Calculated properties

According to HSE06, Ac₂F₈Hg (C2/m, #12) has a theoretical energy gap of 5.42 eV.
According to r2SCAN, Hf₅Sn₂ (Cmcm, #63) has a theoretical energy gap of 0.00 eV.
At the r2SCAN level, CaIr₂O₁₂Sr₇ (R32, #155) shows a theoretical energy gap of 0.15 eV.
According to r2SCAN, Al₄AsPSb₂ (Cm, #8) has a theoretical energy gap of 1.18 eV.
According to HSE06, Al₃CsF₁₂Rb₂ (R3̄m, #166) has a theoretical energy gap of 8.61 eV.
According to HSE06, a (100)-oriented Be₂P₄SiSn surface (I4̄, #82) (10.5 Å thick film) has a theoretical energy gap of 0.25 eV.
According to HSE06, CuMgNaS₄Sn (Pc, #7) has a theoretical energy gap of 2.48 eV.
At the r2SCAN level, SrC₂O₄·H₂O (P1̄, #2) shows a theoretical energy gap of 4.01 eV.
At the r2SCAN level, HfPdZn (P6̄2m, #189) shows a theoretical energy gap of 0.00 eV.
According to HSE06, the (100) surface of Cs2HgClBr3 (Immm) (10.9 Å film) has a theoretical energy gap of 2.33 eV.
At the HSE06 level, KNi₂Se₃ (R3̄m, #166) shows a theoretical energy gap of 1.02 eV.
According to DD-RSH-CAM with spin-orbit coupling, AgGaMgSe₃ (Cm, #8) has a theoretical energy gap of 1.82 eV.
According to HSE06, BeCd₂SeTe₂ (Imm2, #44) has a theoretical energy gap of 1.73 eV.
At the HSE06 level, HfTi₂Zn (P4/mmm, #123) shows a theoretical energy gap of 0.00 eV.
Experiment gives Cu3N (Pm-3m) an optical gap of 1.92 eV (anti-ReO3, UV-vis absorption). At the r2SCAN0 level, Cu3N (Pm-3m) shows a theoretical energy gap of 1.66 eV.
At the HSE06 level, BCu₄P (P4/mmm, #123) (in the Ni₄BP lattice) shows a theoretical energy gap of 0.00 eV.
According to HSE06, NaO₆PbScTi (R3, #146) has a theoretical energy gap of 3.67 eV.
At the HSE06 level, AmCuF₆ (Fm3̄m, #225) shows a theoretical energy gap of 2.42 eV.
According to r2SCAN, MnCo3Ga2 (Cmmm) has a theoretical energy gap of 0.00 eV.
At the HSE06 level, ordered AmSe₁.₇₅S₀.₂₅ (P1, #1) shows a theoretical energy gap of 0.00 eV.
According to HSE12s+SOC, a (100)-oriented CaGe₂PdPt surface (I4̄m2, #119) (8.6 Å thick film) has a theoretical energy gap of 0.00 eV.
According to r2SCAN+rVV10, Sr2SnBiN (P4/mmm) has a theoretical energy gap of 0.00 eV.
At the r2SCAN level, InMnS₅Sr₂ (Cmc2₁, #36) shows a theoretical energy gap of 0.00 eV.
According to r2SCAN+rVV10, AuKMgTe₂ (Cmme, #67) has a theoretical energy gap of 2.22 eV.